Simulation summary

| Compound | Space group | Theory | Result |
|---|---|---|---|
| K₂BiAuO₄ | C2/m | r²SCAN | cell volume 279.4 Å³; number of atoms in the cell 16; volume per atom 17.46 Å³ |
| Hf₃Nb₃Sn₂ | R3̄ | r²SCAN | volume of the conventional unit cell (hexagonal axes, Z = 6) 963.3 Å³ |
| RbAgPSe3 | C2/m | r2SCAN+rVV10 | unit cell volume (Z = 4) 664.3 Å³; volume per atom 27.68 Å³ |
| CoIr₂Si₂ | P3̄m1 | AM05 | unit cell volume (5 atoms) 65.14 Å³ |
| V2NbMo | P4/mmm | GGA-PBEsol | unit cell volume 58.41 Å³; number of formula units Z 1 |
| ScNb2Zn | P4/mmm | r²SCAN | unit-cell volume 71.77 Å³; number of formula units Z 1; volume per atom 17.94 Å³ |
| YHfTaO₆ | P3̄1c | r²SCAN | conventional cell volume (18 atoms) 236.2 Å³ |
| cubic spinel ZnIn₂O₄ | - | PET-MAD-S 1.6 (machine-learned potential) | unit-cell volume 709.7 Å³; number of atoms in the cell 56; volume per atom 12.67 Å³ |